DFT (r2SCAN) run on SrScRuO6 (space group P312) finished: Sr-projected mean phonon frequency = 115 cm^-1, Sc-projected mean phonon frequency = 232 cm^-1, Ru-projected mean phonon frequency = 250 cm^-1, O-projected mean phonon frequency = 400 cm^-1
r2SCAN+U and HSE06 run on Bi2FeAlO6 (space group R3) (remark: signs depend on the cell's orientation) finished: piezoelectric stress coefficient e11 = 0.65 C m⁻², piezoelectric stress coefficient e14 = 0.18 C m⁻², piezoelectric stress coefficient e15 = 3.89 C m⁻², piezoelectric stress coefficient e22 = 1.30 C m⁻², piezoelectric stress coefficient e31 = 2.74 C m⁻², piezoelectric stress coefficient e33 = 3.87 C m⁻²
hybrid DFT (HSE06) run on amorphous Ge33.33O66.67, nickel atom occupying a germanium site, arithmetic mean over sites (remark: this method failed its lab check; a learned potential made the glass; only 3 of 6 sites gave a value) finished: U_eff = E(q+1) + E(q−1) − 2E(q) at q = -1 = 2.47 eV
DFT (r2SCAN) run on calcium zirconium trioxide (CaZrO3) (space group R3c) finished: Zr quadrupolar coupling magnitude = 13.0 MHz, highest-frequency Zr NQR line = 3.91 MHz, main component Vzz of the EFG tensor at O = -0.77 ×10²¹ V/m², electric field gradient asymmetry η at the oxygen nucleus = 0.57, O quadrupolar coupling magnitude = 0.476 MHz, highest-frequency O NQR line = 0.135 MHz
r2SCAN+rVV10 with HSE06 band edges run on SrCa2Te3 (space group Immm), Ca on Sr's site, in the growth that favours it most finished: E_form at the VBM (q = +2) = 0.86 eV, E_form at the VBM (q = +1) = 0.30 eV, E_form at the VBM (q = 0) = -0.06 eV
DFT (r2SCAN) run on Sr2AuIn2 (space group Amm2) finished: shortest Au–In distance = 2.85 Å, shortest Sr–Au distance = 3.35 Å
DFT (r2SCAN) run on TiV2PtN (space group P4/mmm) finished: bulk modulus B0 = 218 GPa
DFT (r2SCAN) run on Ni5Al (space group Cmmm) finished: bare intraband plasma frequency ħω_p = 4.83 eV, smallest principal value of unscreened ħω_p = 4.46 eV, quasi-static Q_LSPR (−ε1/ε2) at 633 nm = 0.48, solar-weighted absorptance of an optically thick sample = 31 %, VLT (10 nm film) = 21 %, ⟨ε2^inter⟩ (800–2500 nm) = 52
PBE+D3 run on 1T-zirconium disulphide (space group P-3m1) finished: E_f = -1.59 eV per atom [observed: formation enthalpy -135.3 kcal/mol (298 K)]
DFT (r2SCAN) run on Ca2ZrIr4Ge3 (space group P-4m2) finished: CIE L* = 72, redness (a*) = 7, b* coordinate in CIELAB colour space = -1, chroma C* = 7
DFT (r2SCAN) run on ZrPd8Al2 (space group Immm) finished: 4d orbital population per Zr atom (occupied states) = 2.7, occupied Zr 4d band centre relative to EF = -3.14 eV, 4d orbital population per Pd atom (occupied states) = 9.3, occupied Pd 4d band centre relative to EF = -3.09 eV, 3p orbital population per Al atom (occupied states) = 2.0, occupied Al 3p band centre relative to EF = -3.61 eV
SOGGA run on Al3Zn2Sn (space group P4/mmm) finished: atomic volume = 17.2 Å^3/atom
r2SCAN+rVV10 run on amorphous Al2O3-La2O3-Ta2O5 (molar ratio 51:33:16) (remark: a learned potential made the glass) finished: glass-limit thermal conductivity at 300 K from Cahill's formula = 0.92 W m⁻¹ K⁻¹, high-temperature limit of the Cahill-Pohl minimum thermal conductivity = 1.0 W m⁻¹ K⁻¹, longitudinal acoustic (LA) sound velocity vLA = 5.11 km/s, shear wave velocity = 2.65 km/s
DFT (r2SCAN) run on Ca5Mg4Ga (space group P4/mmm) finished: 4s orbital population per Ga atom (occupied states) = 1.7, occupied Ga 4s band centre relative to EF = -5.70 eV, 4p orbital population per Ga atom (occupied states) = 3.1, occupied Ga 4p band centre relative to EF = -1.31 eV
DFT (r2SCAN) run on AuZn2 (space group Cmcm) finished: intensity reflection coefficient at 450 nm = 65 %, intensity reflection coefficient at 550 nm = 60 %, intensity reflection coefficient at 633 nm = 70 %, intensity reflection coefficient at 650 nm = 71 %
hybrid DFT (HSE06) run on pentaniobium trisilicide (Nb5Si3) (space group Fmmm), gallium atom occupying a silicon lattice site (9-fold site), 1/12 substitution finished: energy of substitution = 0.88 eV
DFT (r2SCAN) run on Fe3Al2B2 (space group P2/m) finished: crystallographic density Dx = 5.82 g/cm3, energy relative to competing phases = 13 meV per atom, cohesive energy = 5.08 eV per atom, DOS(EF) = 0.24 per eV per atom
DFT (r2SCAN) run on La5Ru2Au (space group I4/mcm) finished: resistivity–mean free path product along the worst axis = 27.5 ×10⁻¹⁶ Ω m²
r2SCAN shifted to the HSE06 gap run on NaC2O3N2H3 (space group P21/m) finished: refractive index at 589 nm for light polarized along b = 1.44, refractive index along a* (λ = 589 nm) = 1.74, refractive index nc at 589 nm = 2.62
MACE-MPA-0 (machine-learned potential) run on BaAu2SnTe2Se2 (space group C2) finished: bulk modulus B0 = 18 GPa
DFT (r2SCAN) run on TiVZn6 (space group P-6m2) finished: partial DOS of Ti 3d states at EF per eV and Ti atom = 1.40, partial DOS of V 3d states at EF per eV and V atom = 1.29, partial DOS of Zn 3d states at EF per eV and Zn atom = 0.014
PET-OMAD-S (machine-learned potential) run on ordered Cd0.6Zn0.4Te (space group Cm), (010) surface plane, 8.9 Å slab finished: surface formation energy = 0.26 J m-2
r2SCAN+U run on MnAs2O6 (space group P-31m) finished: Curie–Weiss θ = -22 K
r2SCAN+U run on MgInMoF6 (space group P-31c) finished: me* (∥ ab) = 0.89 m_0, electron effective mass along c = 1.3 m_0
r2SCAN+U run on GaVO3 (space group Cmcm) finished: K/G = 2.21, longitudinal wave velocity = 7.70 km/s, S-wave velocity VS = 4.09 km/s, average elastic wave velocity vm = 4.57 km/s, Debye temperature = 630 K, minimal lattice thermal conductivity (k_min) = 1.9 W m⁻¹ K⁻¹
r2SCAN+rVV10 run on β-K2SO4-type caesium tetrachlorozincate finished: elastic modulus c11 = 31.7 GPa, elastic modulus c12 = 11.1 GPa, elastic modulus c13 = 10.5 GPa, elastic modulus c22 = 30.0 GPa, elastic modulus c23 = 8.9 GPa, elastic modulus c33 = 26.4 GPa
DFT (r2SCAN) run on GaSbO4 (space group I41md) finished: K/G = 1.94, longitudinal wave velocity = 7.42 km/s, S-wave velocity VS = 4.10 km/s, average elastic wave velocity vm = 4.57 km/s, Debye temperature = 616 K, minimal lattice thermal conductivity (k_min) = 1.8 W m⁻¹ K⁻¹
PBEsol+SOC run on Ce2AgAuSn2 (space group P3m1), lattice fixed to that of Ce2AgAuGe2 finished: net magnetic moment μ = 0.26 Bohr magnetons per atom
r2SCAN shifted to the HSE06 gap run on Ba3MoO6 (space group C2/m) finished: refractive index at 589 nm for light polarized along b = 2.19, n(589 nm) at 24° from the a axis = 2.19, refractive index (589 nm, 58° from c) = 2.23
DFT (r2SCAN) run on MgFe2B6 (space group Immm) (remark: metallic, and in good metals electrons carry most of the heat) finished: K/G = 1.58, longitudinal wave velocity = 9.32 km/s, S-wave velocity VS = 5.46 km/s, average elastic wave velocity vm = 6.05 km/s, Debye temperature = 885 K, minimal lattice thermal conductivity (k_min) = 2.7 W m⁻¹ K⁻¹
r2SCAN+rVV10 with HSE06 band edges run on monolayer phosphorene on NbS2 (remark: this method failed a lab check: a barrier's change between two contacts, against spectra) finished: n-type Schottky barrier = 1.367 eV, p-type Schottky barrier = 0.15 eV
hybrid DFT (HSE06) run on Cs3La2PuSe6 (space group C2/m) finished: theoretical smallest direct gap = 2.75 eV